Computed values

Within DFT (PBEsol), TaNb3Ru4Sb4 (space group P-43m) (remark: doubtful) is found to have an ε_∞ (isotropic average) of 21.76 and a directionally averaged long-wavelength refractive index of 4.665.
fluorite-type cobalt disilicide (space group Fm-3m) was studied in PET-MAD-S 1.6 (machine-learned potential) (remark: without LO-TO splitting), where its highest-frequency Γ mode without LO–TO splitting equals 305 cm⁻¹.
tetragonal Al2Ru (space group I4/mmm) was studied in DFT (PBE) (remark: doubtful: it includes the strain energy of another functional's geometry), where its ΔE_f equals -0.66 eV per atom.
ThBiSb (space group I4/mmm) was studied in PBEsol with the coupling to phonons, where its linear specific heat coefficient equals 2.97 mJ/(mol K²).
Within GW (G₀W₀@PBE), hexagonal NbKS2 (space group P6_3/mmc) is found to have a computed VBM–CBM gap of 1.26 eV.
Within DFT (r2SCAN), CsMnVS4 (space group I-4) is found to have a total magnetic moment per atom of 0.00 μ_B/atom.
Within r2SCAN+rVV10, tetragonal InHg2CuTe4 (space group I-42m) is found to have a B_0 of 47 GPa.
Within DFT (PBE), the (110) face of tetragonal ZrHfCN (space group P4/mmm) (4.6 Å film) is found to have a mean NN distance of 2.230 Å, a distance between the top and bottom atomic planes of the slab of 2.425 Å and a minimum interatomic distance of 2.165 Å.